Within PET-MAD-S 1.6 (machine-learned potential), Sc3Ga2Al3N8 in P3m1 is found to have a cell volume of 193.7 Å³, a number of formula units Z of 1 and a volume per atom of 12.11 Å³. Hf2MnNi intermetallic in Immm, no. 71 was studied in r2SCAN, where its volume of the unit cell (Z = 2) equals 124.7 Å³.